Formula  Symmetry  Method  Result
Fe1 Np1 O6 Pb1  #163  r2SCAN+U  average net Bader charge per Pb atom 1.56 e; average net Bader charge per Fe atom 1.92 e; average net Bader charge per Np atom 2.92 e; average net Bader charge per O atom -1.07 e
Cu1 Mg2  #140  r2SCAN meta-GGA  average net Bader charge per Mg atom 1.28 e; average net Bader charge per Cu atom -2.56 e
Ga4 Pd6 Sr1  #187  r2SCAN meta-GGA  average net Bader charge per Sr atom 1.41 e; average net Bader charge per Pd atom -0.50 e; average net Bader charge per Ga atom 0.40 e
Au3 Ca3 In1  #12  r2SCAN meta-GGA  average net Bader charge per Ca atom 1.41 e; average net Bader charge per Au atom -1.42 e; average net Bader charge per In atom 0.03 e
C16H22F4I2N2  #2  r2SCAN+rVV10  average net Bader charge per C atom 0.22 e; average net Bader charge per H atom 0.04 e; average net Bader charge per N atom -1.10 e; average net Bader charge per I atom 0.28 e; average net Bader charge per F atom -0.69 e
O5 Ti2 Tl2  #12  r2SCAN meta-GGA  average net Bader charge per Tl atom 0.75 e; average net Bader charge per Ti atom 2.27 e; average net Bader charge per O atom -1.21 e
Ga1 La2 Rh4 Sn3  #115  r2SCAN meta-GGA  average net Bader charge per La atom 1.61 e; average net Bader charge per Rh atom -1.00 e; average net Bader charge per Ga atom 0.18 e; average net Bader charge per Sn atom 0.20 e
La2 O9 Ti3  #176  r2SCAN meta-GGA  average net Bader charge per La atom 2.24 e; average net Bader charge per Ti atom 2.23 e; average net Bader charge per O atom -1.24 e
Ga1 Pd3 Sr4  #25  r2SCAN meta-GGA  average net Bader charge per Sr atom 1.29 e; average net Bader charge per Pd atom -1.43 e; average net Bader charge per Ga atom -0.89 e
Fe1 Pd3  #44  r2SCAN meta-GGA  average net Bader charge per Fe atom 0.77 e; average net Bader charge per Pd atom -0.26 e
C8H10N4NiO6  P21/c  r2SCAN+rVV10  average net Bader charge per Ni atom 1.33 e; average net Bader charge per C atom 0.92 e; average net Bader charge per O atom -1.26 e; average net Bader charge per N atom -1.33 e; average net Bader charge per H atom 0.42 e
Co3 Fe1 Ga2  #123  r2SCAN meta-GGA  average net Bader charge per Fe atom 0.34 e; average net Bader charge per Co atom -0.29 e; average net Bader charge per Ga atom 0.26 e